Simulation summary

## Mo2Cr3C2 (C2/m)
r2SCAN meta-GGA results
resistivity–mean free path product along the worst axis: 16.6 ×10⁻¹⁶ Ω m²
spin polarization of the current: 10 %

## PtSeS on HfSe2
r2SCAN+rVV10 results
binding energy per unit area: 14.35 meV/Å²
van der Waals gap: 3.356 Å
interface dipole energy: 0.051 eV

## C3H3AgN2 (Pbca)
r2SCAN+rVV10 shifted to the HSE06 gap results
absorption threshold for vertical transitions at α = 1 μm⁻¹: 3.89 eV
calculated absorption onset relative to the band gap: 0.05 eV
absorption threshold for vertical transitions at α = 10 μm⁻¹: 4.34 eV
α at 589 nm (direct transitions only): 0.00 per μm
ideal solar cell efficiency η (thickness L = 0.5 μm, direct absorption): 0.1 %

## LuBi2O4I (P4/mmm)
r2SCAN meta-GGA results
m* of holes parallel to the (001) plane: 0.49 m0

## Ba2CaBi2 (Cmc21), Ca vacancy (V_Ca), at the defect's most favorable μ limit
r2SCAN+rVV10 with HSE06 band edges results
formation energy at the VBM for charge state -1: 2.64 eV
formation energy at the VBM for charge state -2: 3.16 eV

## Pt2CuZn (R-3m)
r2SCAN meta-GGA results
unit cell dimension a: 2.789 Å
c-axis lattice parameter: 25.02 Å

## BaSiBi (Cmcm)
r2SCAN meta-GGA results
crystallographic density D_x: 6.16 g/cm³
energy above the convex hull of competing phases: 255 meV per atom
cohesive energy of the solid: 3.47 eV/atom
DOS(E_F): 0.70 per eV per atom

## Co2AlO4 (Imma)
r2SCAN meta-GGA results
largest atomic magnetic moment: 2.39 Bohr magnetons
μ_0M: 0.00 T
magnetic energy difference ΔE = E_other − E_FM (lowest-energy other order): -19 meV per magnetic atom